Computed values

According to r²SCAN+U, Sr2Pb2HoCu3O8 [P4/mmm] has an average Bader charge of Sr of 1.62 e, an average Bader charge of Pb of 1.17 e, an average Bader charge of Ho of 2.20 e, an average Bader charge of Cu of 0.91 e and an average Bader charge of O of -1.31 e. According to r2SCAN, YRuAl [Pnma] has an average Bader charge of Y of 1.57 e, an average Bader charge of Ru of -2.79 e and an average Bader charge of Al of 1.21 e. At the r2SCAN level, chalcopyrite MgGeP2 shows an average Bader charge of Mg of 1.62 e, an average Bader charge of Ge of 0.78 e and an average Bader charge of P of -1.20 e. According to r2SCAN, CsRbBiF6 [P-31c] has an average Bader charge of Cs of 0.95 e, an average Bader charge of Rb of 0.92 e, an average Bader charge of Bi of 2.53 e and an average Bader charge of F of -0.73 e. According to r²SCAN+rVV10, C12H8Cl2N4Ni [P21/c] has an average Bader charge of Ni of 1.17 e, an average Bader charge of C of 0.36 e, an average Bader charge of N of -1.28 e, an average Bader charge of H of 0.12 e and an average Bader charge of Cl of -0.65 e. According to r²SCAN+U, Ce3CCl5 [C2/c] has an average Bader charge of Ce of 1.88 e, an average Bader charge of C of -1.83 e and an average Bader charge of Cl of -0.76 e. According to r²SCAN+rVV10, MgAu2HF11 [P21/c] has an average Bader charge of Mg of 1.81 e, an average Bader charge of Au of 1.93 e, an average Bader charge of H of 0.76 e and an average Bader charge of F of -0.59 e. According to r²SCAN+rVV10, Rb6AuBr2Cl3 [C2/m] has an average Bader charge of Rb of 0.84 e, an average Bader charge of Au of -0.78 e, an average Bader charge of Br of -0.83 e and an average Bader charge of Cl of -0.86 e.